First-principles data

When Sc replacing Ga adjacent to the Ga self-interstitial in hexagonal GaN is calculated with r2SCAN (remark: Sc_Ga–Ga_i(+1) has rearranged away from the named sites), the binding energy (positive if they attract) (Sc_Ga(0) + Ga_i(+1) → Sc_Ga–Ga_i(+1)) is 0.45 eV.

We ran r2SCAN with HSE06 band edges on Sb replacing Ge in monoclinic Ge(SeO₃)₂ [P2₁/c] and found that its zero phonon line (hole capture at charge -1) is 3.63 eV, its relaxation energy (hole capture at charge -1) is 1.51 eV, its mean phonon energy (hole capture at charge -1) is 48 meV, its classical barrier to nonradiative capture (hole capture at charge -1) is 0.74 eV, its emission peak if radiative (hole capture at charge -1) is 2.12 eV and its emission width at 300 K (hole capture at charge -1) is 0.74 eV.

We ran r2SCAN on orthorhombic Tm₃Rh₃Ga₈ [Immm] and found that its elastic constant (C11) is 184 GPa, its elastic constant (C12) is 79.3 GPa, its elastic constant (C13) is 71.4 GPa, its elastic constant (C22) is 155 GPa, its elastic constant (C23) is 82.5 GPa and its elastic constant (C33) is 168 GPa.

We ran r2SCAN+rVV10 on rhombohedral SrAg₂PbBr₆ [R3̄] and found that its field gradient Vzz (Ag) is 0.49 ×10²¹ V/m², its field gradient's asymmetry (Ag) is 0.01, its field gradient Vzz (Sr) is 0.49 ×10²¹ V/m², its field gradient's asymmetry (Sr) is 0.01, its quadrupole coupling size (Sr) is 3.58 MHz and its highest NQR line (Sr) is 0.597 MHz.

We ran r2SCAN+U on trigonal AgZnFeF₆ [P3̄1c] (300 K) and found that its frequency below which heat is carried (50%) is 43 cm-1 and its frequency below which heat is carried (90%) is 201 cm-1.

We ran r2SCAN on trigonal TiCu₂P₂ [P3̄m1] and found that its nearest neighbours (Cu–P) is 2.27 Å and its nearest neighbours (Ti–P) is 2.57 Å.

We ran r2SCAN on YAu on O-terminated diamond(001) and found that its interface energy is -6.96 J/m².

When Ag on Mg's site in Ag2MgSiTe4 [I-42m] (in the growth that favours it most) is calculated with r2SCAN+rVV10 with HSE06 band edges, the formation energy with Fermi level at valence band top (charge 0) is 0.43 eV and the formation energy with Fermi level at valence band top (charge -1) is 0.57 eV.